Crystal  Symmetry  Case  Functional  Result
Pt3Cu4Ag  Pmmm  spin-orbit: if heavy  the Boltzmann equation for a metal (r²SCAN, scaled by Ziman's formula, with PBEsol's spin-orbit correction)  phonon-limited resistivity at 77 K from the Ziman formula (r2SCAN, including any spin-orbit correction) 1.85 uOhm cm
C10H8O3  P-1  -  r²SCAN+rVV10  bulk modulus B 14 GPa
C36H34CoN2O6  P-1  -  r²SCAN+rVV10  total magnetic moment per atom 0.04 μB per atom
Mg2Sc2MnS6  -  (110) slab, ~10 Å thick, indexed on the ordered crystal's axes, outermost S replaced by Se  PBEsol  total magnetic moment per atom 0.45 μB per atom
Sc6N3S2O  C2/m  -  LDA  theoretical bandgap 0.00 eV
K2Mg(CO3)2 (dipotassium magnesium dicarbonate)  R-3m  -  r2SCAN  Pugh's ductility index (B/G) 2.35; longitudinal sound velocity v_L 5.99 km s⁻¹; shear-wave speed c_s 3.12 km s⁻¹; Debye velocity 3.50 km s⁻¹; Debye temperature θ_D 455 K; amorphous limit of the lattice thermal conductivity 1.3 W/(m K)
Sc2WFe5B2  P4/mbm  -  r2SCAN  EFG tensor eigenvalue V_zz for B -0.11 ×10²¹ V/m²; EFG asymmetry (B) 0.96; absolute value of the nuclear quadrupole coupling constant of boron 0.105 MHz; B NQR frequency ν_NQR (highest line) 0.060 MHz
Tl3Pb2NpTe6  C2/m  -  r²SCAN+rVV10  magnitude of m_s(Np) with SOC 3.10 μ_B; net spin magnetic moment including spin–orbit interaction 2.79 μB per formula unit
CuBe2GaTe4  I-42m  -  r²SCAN+rVV10  phonon free energy at 50 K 37 meV atom⁻¹; phonon free energy at 100 K 33 meV atom⁻¹; phonon free energy at 200 K 13 meV atom⁻¹; phonon free energy at 298 K -16 meV atom⁻¹; phonon free energy at 600 K -147 meV atom⁻¹; phonon free energy at 1000 K -380 meV atom⁻¹
RbErBeF6  P2_1/m  -  r2SCAN  electron effective mass for density of states calculations 0.59 m_e; CB effective density of states at room temperature 1.1e+19 cm⁻³; gap to the next-higher conduction band 0.79 eV
Y2CS  P6_3/mmc  -  r²SCAN shifted to the HSE06 gap  refractive index for 589 nm light polarised normal to the c axis 3.05; refractive index at 589 nm for light polarized along c 3.44
Mg2PN3  Cmc21  -0.75% uniaxial strain along [001]  HSE06+BSE  binding energy E_b of the lowest-energy direct exciton 0.605 eV; reflectance at 589 nm 12.69 %; index of refraction at 589 nm 2.107